DFT results

Mg2NiAu (P4/mmm) / r2SCAN / average partial charge on magnesium by Bader partitioning 1.59 e / average partial charge on nickel by Bader partitioning -1.60 e / average partial charge on gold by Bader partitioning -1.57 e
Y4Ti3GeO14 (R-3m) / r2SCAN / average partial charge on yttrium by Bader partitioning 2.26 e / average partial charge on titanium by Bader partitioning 2.39 e / average partial charge on germanium by Bader partitioning 2.55 e / average partial charge on oxygen by Bader partitioning -1.34 e
C7H12ClNO3S (P-1) / r2SCAN+rVV10 / average partial charge on carbon by Bader partitioning 0.28 e / average partial charge on hydrogen by Bader partitioning 0.28 e / average partial charge on oxygen by Bader partitioning -1.21 e / average partial charge on nitrogen by Bader partitioning -1.23 e / average partial charge on sulfur by Bader partitioning 0.33 e / average partial charge on chlorine by Bader partitioning -0.75 e
K2PbNb2O7 (I4/mmm) / r2SCAN / average partial charge on potassium by Bader partitioning 0.85 e / average partial charge on lead by Bader partitioning 1.46 e / average partial charge on niobium by Bader partitioning 2.85 e / average partial charge on oxygen by Bader partitioning -1.27 e
Sc4SnSbN2 (P-6m2) / r2SCAN / average partial charge on scandium by Bader partitioning 1.58 e / average partial charge on tin by Bader partitioning -1.14 e / average partial charge on antimony by Bader partitioning -1.09 e / average partial charge on nitrogen by Bader partitioning -2.05 e
Li3PmY2S6 (C2/m) / r2SCAN / average partial charge on lithium by Bader partitioning 0.91 e / average partial charge on promethium by Bader partitioning 1.94 e / average partial charge on yttrium by Bader partitioning 2.02 e / average partial charge on sulfur by Bader partitioning -1.45 e
CeTe (Fm-3m) / r2SCAN+rVV10 / average partial charge on cerium by Bader partitioning 1.47 e / average partial charge on tellurium by Bader partitioning -1.47 e
CaPdAu2 (R-3m) / r2SCAN / average partial charge on calcium by Bader partitioning 1.45 e / average partial charge on palladium by Bader partitioning -0.35 e / average partial charge on gold by Bader partitioning -0.55 e
ordered Mg1.5Zn3.5Ga (R-3m) / r2SCAN / average partial charge on magnesium by Bader partitioning 1.56 e / average partial charge on zinc by Bader partitioning -0.51 e / average partial charge on gallium by Bader partitioning -0.54 e
Nb3O (R-3c) / r2SCAN / average partial charge on niobium by Bader partitioning 0.47 e / average partial charge on oxygen by Bader partitioning -1.40 e
Hf6MoZn5 (Cmmm) / r2SCAN / average partial charge on hafnium by Bader partitioning 1.15 e / average partial charge on molybdenum by Bader partitioning -1.47 e / average partial charge on zinc by Bader partitioning -1.09 e
Y3Pd5 (Cmcm) / r2SCAN / average partial charge on yttrium by Bader partitioning 1.73 e / average partial charge on palladium by Bader partitioning -1.04 e
Ti3Ta2B6 (Cmmm) / r2SCAN / average partial charge on titanium by Bader partitioning 1.44 e / average partial charge on tantalum by Bader partitioning 0.97 e / average partial charge on boron by Bader partitioning -1.05 e
ordered FrBr0.25Cl0.75 (Cmmm) / r2SCAN+rVV10 / average partial charge on francium by Bader partitioning 0.86 e / average partial charge on bromine by Bader partitioning -0.84 e / average partial charge on chlorine by Bader partitioning -0.87 e
CoNiCuGe2 (Pmma) / r2SCAN / average partial charge on cobalt by Bader partitioning -0.09 e / average partial charge on nickel by Bader partitioning -0.15 e / average partial charge on copper by Bader partitioning 0.03 e / average partial charge on germanium by Bader partitioning 0.10 e
BaAl2GeSi (P3m1) / r2SCAN / average partial charge on barium by Bader partitioning 1.24 e / average partial charge on aluminum by Bader partitioning 1.73 e / average partial charge on germanium by Bader partitioning -2.30 e / average partial charge on silicon by Bader partitioning -2.40 e
Y2O2(CN2) (P-3m1) / r2SCAN / average partial charge on yttrium by Bader partitioning 2.22 e / average partial charge on carbon by Bader partitioning 1.76 e / average partial charge on oxygen by Bader partitioning -1.43 e / average partial charge on nitrogen by Bader partitioning -1.67 e
LiTl2MoF6 (Fm-3m) / r2SCAN+U / average partial charge on lithium by Bader partitioning 0.93 e / average partial charge on thallium by Bader partitioning 0.88 e / average partial charge on molybdenum by Bader partitioning 2.14 e / average partial charge on fluorine by Bader partitioning -0.81 e
Ca2MgAu3Zn4 (P-4m2) / r2SCAN / average partial charge on calcium by Bader partitioning 1.43 e / average partial charge on magnesium by Bader partitioning 1.49 e / average partial charge on gold by Bader partitioning -1.35 e / average partial charge on zinc by Bader partitioning -0.08 e
MgRhAu (Cm) / r2SCAN / average partial charge on magnesium by Bader partitioning 1.61 e / average partial charge on rhodium by Bader partitioning -0.83 e / average partial charge on gold by Bader partitioning -0.78 e
Ti4Ge3Si (P21/m) / r2SCAN / average partial charge on titanium by Bader partitioning 1.26 e / average partial charge on germanium by Bader partitioning -1.27 e / average partial charge on silicon by Bader partitioning -1.23 e
BaMg2AgAu4 (R-3m) / r2SCAN / average partial charge on barium by Bader partitioning 1.34 e / average partial charge on magnesium by Bader partitioning 1.59 e / average partial charge on silver by Bader partitioning 0.02 e / average partial charge on gold by Bader partitioning -1.14 e
CeAg2Sc2S6 (C2/m) / r2SCAN / average partial charge on silver by Bader partitioning 0.48 e / average partial charge on cerium by Bader partitioning 1.93 e / average partial charge on scandium by Bader partitioning 1.88 e / average partial charge on sulfur by Bader partitioning -1.11 e
La2Sn3 (P-1) / r2SCAN / average partial charge on lanthanum by Bader partitioning 1.36 e / average partial charge on tin by Bader partitioning -0.91 e